When Ag<sub>3</sub>Mg<sub>2</sub>(PO<sub>4</sub>)<sub>3</sub> (space group C2/c) is calculated with r2SCAN, the total spin moment is 0.00 μB/formula unit.
When ScBe<sub>5</sub> (space group P6/mmm) is calculated with r2SCAN, the total spin moment is 0.00 μB/formula unit.